Simulation summary

Calculations on tetragonal MgMnGe in #129 with r²SCAN yield an energy above the ground-state hull of 0.0 meV/atom, an atomization energy per atom of 3.24 eV atom⁻¹, a N(E_F) of 0.29 per eV per atom, a γ_bare of 2.01 mJ/(mol K²) and a density of 4.79 g/cm3. With r²SCAN, we obtain for monoclinic Ca3CuZn in #12 an energy above the ground-state hull of 51 meV/atom, an atomization energy per atom of 2.42 eV atom⁻¹, a N(E_F) of 0.73 per eV per atom, a γ_bare of 8.65 mJ/(mol K²) and a density of 2.98 g/cm3. With r²SCAN, we obtain for tetragonal Hf4Ag3Au in #99 an energy above the ground-state hull of 0.0 meV/atom, an atomization energy per atom of 4.92 eV atom⁻¹, a N(E_F) of 0.50 per eV per atom, a γ_bare of 9.44 mJ/(mol K²), a density of 13.29 g/cm3 and a formation energy with SOC of -0.243 eV atom⁻¹. With r2SCAN+rVV10, we obtain for orthorhombic Ba2ZnSnTe5 in #36 an energy above the ground-state hull of 72 meV/atom, an atomization energy per atom of 3.53 eV atom⁻¹, a N(E_F) of 0.19 per eV per atom, a γ_bare of 4.05 mJ/(mol K²), a density of 5.83 g/cm3 and a formation energy with SOC of -1.067 eV atom⁻¹. With r2SCAN+U, we obtain for triclinic Sr3LaBiCu2HgO10 in #1 an energy above the ground-state hull of 14 meV/atom, a N(E_F) of 0.10 per eV per atom, a γ_bare of 4.5 mJ/(mol K²), a density of 7.15 g/cm3 and a formation energy with SOC of -2.063 eV atom⁻¹. With r²SCAN, we obtain for monoclinic LaY3Mg in #12 an energy above the ground-state hull of 31 meV/atom, an atomization energy per atom of 3.62 eV atom⁻¹, a N(E_F) of 0.85 per eV per atom, a γ_bare of 10.05 mJ/(mol K²) and a density of 4.39 g/cm3. Calculations on monoclinic YPt2B2 in #15 with r²SCAN yield an energy above the ground-state hull of 68 meV/atom, an atomization energy per atom of 6.40 eV atom⁻¹, a N(E_F) of 0.40 per eV per atom, a γ_bare of 4.65 mJ/(mol K²), a density of 11.49 g/cm3 and a formation energy with SOC of -0.819 eV atom⁻¹. Calculations on monoclinic Co3Sn5Sb in #10 with r²SCAN yield an energy above the ground-state hull of 101 meV/atom, an atomization energy per atom of 3.59 eV atom⁻¹, a N(E_F) of 0.45 per eV per atom, a γ_bare of 9.54 mJ/(mol K²), a density of 7.70 g/cm3 and a formation energy with SOC of 0.081 eV atom⁻¹.